Simulation summary

At the r2SCAN meta-GGA level, Ca8Ga2Al in Immm shows a V_zz(Ga) of 3.41 ×10²¹ V/m², a η_Q(Ga) of 0.98, a size of the Ga NMR quadrupolar coupling C_Q of 14.1 MHz, a highest-frequency Ga NQR line of 8.09 MHz, a V_zz(Al) of -0.50 ×10²¹ V/m² and a η_Q(Al) of 0.58.

According to r²SCAN+rVV10, Ba3V2S7 in P63 has a V_zz(Ba) of -9.95 ×10²¹ V/m², a η_Q(Ba) of 0.94, a size of the Ba NMR quadrupolar coupling C_Q of 56.8 MHz and a highest-frequency Ba NQR line of 32.3 MHz.

According to r²SCAN+rVV10, Cs2Cd2Te2S in C2/m has a V_zz(Te) of -13.3 ×10²¹ V/m², a η_Q(Te) of 0.81, a V_zz(S) of 13.7 ×10²¹ V/m², a η_Q(S) of 0.08, a size of the S NMR quadrupolar coupling C_Q of 23.0 MHz and a highest-frequency S NQR line of 11.5 MHz.

At the r2SCAN meta-GGA level, TiVW in P4/nmm shows a V_zz(Ti) of -0.03 ×10²¹ V/m², a V_zz(V) of -0.49 ×10²¹ V/m², a η_Q(V) of 0.00, a size of the V NMR quadrupolar coupling C_Q of 0.618 MHz, a highest-frequency V NQR line of 0.132 MHz and a V_zz(W) of 8.79 ×10²¹ V/m².

At the r2SCAN meta-GGA level, Rh6SnSb in Fm-3m shows a V_zz(Rh) of -4.10 ×10²¹ V/m², a η_Q(Rh) of 0.62, a V_zz(Sn) of 0.00 ×10²¹ V/m² and a V_zz(Sb) of 0.00 ×10²¹ V/m².

According to r2SCAN meta-GGA, Ag6In2Al in C2/c has a V_zz(In) of -5.02 ×10²¹ V/m², a η_Q(In) of 0.29, a size of the In NMR quadrupolar coupling C_Q of 93.6 MHz, a highest-frequency In NQR line of 15.5 MHz, a V_zz(Al) of -1.14 ×10²¹ V/m² and a η_Q(Al) of 0.77.

At the r2SCAN meta-GGA level, BaRuVO6 in P312 shows a V_zz(O) of 3.86 ×10²¹ V/m², a η_Q(O) of 0.34, a size of the O NMR quadrupolar coupling C_Q of 2.39 MHz and a highest-frequency O NQR line of 0.702 MHz.

According to r2SCAN meta-GGA, TaGaAl2 in I4/mmm has a V_zz(Ta) of -25.8 ×10²¹ V/m², a η_Q(Ta) of 0.00, a size of the Ta NMR quadrupolar coupling C_Q of 1975 MHz, a highest-frequency Ta NQR line of 423 MHz, a V_zz(Ga) of 12.8 ×10²¹ V/m² and a η_Q(Ga) of 0.00.